Crystal; Symmetry; System; Functional; Fundamental gap from one-shot GW on top of HSE06 including spin–orbit effects [eV]; CBM spin splitting (G0W0+SOC, HSE06 starting point) [eV]; HSE06+G0W0+SOC energy of the lowest empty d level relative to the conduction band minimum [eV]
Ti₅FeO₁₂; F222, #22; start: HSE06; spin-polarised G₀W₀@HSE06 (with r²SCAN+U's spin-orbit coupling added); 2.23; 0.00; 0.00